Computed values

| crystal | space group | method | remark | result | experiment |
|---|---|---|---|---|---|
| La2Rh2I | P63/mmc | r2SCAN+rVV10 | - | volume 28 Å³ per atom | - |
| SmLuO3 | P63cm | r²SCAN | - | volume 15 Å³ per atom | - |
| KFeF3 | Cmmm | r2SCAN+U | - | largest atomic magnetic moment 3.46 Bohr magnetons; saturation magnetization 0.00 T; lowest energy among non-FM spin configurations, referenced to FM -43 meV per magnetic atom | KFeF3 (perovskite, Pm-3m): ordered moment 4.4 μB (for Fe, neutron diffraction) |
| Pb3FeAs8O24 | C2/m | r2SCAN+U+rVV10 | the magnetic order is undecided | total magnetic moment per atom 0.0 Bohr magnetons per atom | - |
| Rb2CuTi2F12 | P-1 | r2SCAN+U | - | computed min. direct gap 1.27 eV | - |
| CsCl-type RuSi | Pm-3m | r²SCAN | - | volume 12 Å³ per atom | - |
| YBeBr | P-3m1 | PBEsol with the coupling to phonons | - | electronic heat capacity coefficient γel 8.53 mJ/(mol K²) | - |
| CuGa2S3Br | Cm | HSE | - | computed min. direct gap 2.20 eV | - |
| antiperovskite Ca3NSb | - | GGA-PBEsol | - | lowest optical phonon frequency at Γ (imaginary shown as negative) 107.6 cm⁻¹; mean κ_lat (T = 300 K) 6.188 W/mK; average κL at 300 K (isotopically pure) 6.289 W/mK | - |
| HfRuPtSi2 | I-4m2 | PET-OMat-S (machine-learned potential) | - | lowest optical phonon frequency at Γ (imaginary shown as negative) 66.72 cm⁻¹ | - |
| ScPd3Zn2 | Cmmm | r²SCAN | - | D_calc 9.11 g/cc; cohesive energy 3.94 eV per atom; DOS(EF) 0.26 per eV per atom | - |
| EuIr5P3 | Cmcm | GGA-PBE | - | volume 16 Å³ per atom | - |
| Rb8Gd2O7 | P21/c | r²SCAN | - | volume 25 Å³ per atom | - |
| InIBr2Cl2 | C2/m | rev-vdW-DF2 | - | ΔEf -0.7 eV per atom | - |
| Re2OsSi2 | I4/mmm | linear response in r2SCAN | - | r2SCAN electron-phonon coupling strength 0.41 | - |
| CsTh2Te6 | Amm2 | r2SCAN+rVV10, for the best-conducting or the mean polarisation | above a zero of ε1 at 2.18 eV that is too damped to count | first plasmon energy Ep (best-conducting or mean polarisation) 11.79 eV | - |
| murdochite-type Ni6MnO8 | Fm-3m | r2SCAN+U | - | largest atomic magnetic moment 2.66 Bohr magnetons; saturation magnetization 0.24 T; lowest energy among non-FM spin configurations, referenced to FM -93.3 meV per magnetic atom | - |
| rock-salt LiCl | Fm-3m | HSE | - | computed min. direct gap 7.78 eV; D_calc 2.11 g/cc | band gap 9.4 eV (NaCl structure), density 2.07 g/cm³ (theoretical density) |
| Ni2P | P-62m | r²SCAN | - | ΔEf -0.5 eV per atom | formation enthalpy -184.9 kJ/mol (hexagonal, 298 K) |
| NaZr2Se3 | P-6m2 | linear response in PBEsol | - | electron-phonon interaction constant λ 0.47 | - |
| MgIn2Te4 | P-42m | r2SCAN+rVV10 | - | D_calc 5.16 g/cc; energy above the convex hull of competing phases -7 meV per atom; cohesive energy 3.05 eV per atom | MgIn2Te4 (β-Cu2HgI4 type, I-42m): density 5.39 g/cm³ |
| ReAl | P4/nmm | r²SCAN | - | D_calc 12.58 g/cc; energy above the convex hull of competing phases -27 meV per atom; cohesive energy 5.86 eV per atom; DOS(EF) 0.15 per eV per atom | - |
| GaAs doped to 10^16.4 cm⁻³ with carbon and heat-treated at 400 °C following growth at 600 °C in 10^−1 bar of hydrogen with the anion chemical potential a fraction 0.2 of the way from the anion-poor to the anion-rich limit | - | HSE (33% exact exchange) defect energies with PBEsol corrections in mass action | - | log10 of the p-type carrier density in 1/cm³ 16.39; log₁₀ of the charge carried by compensating defects in e per cm³ 13.07 | - |
| SrSb | P63/mmc | r²SCAN | - | computed Eg 0.2 eV | - |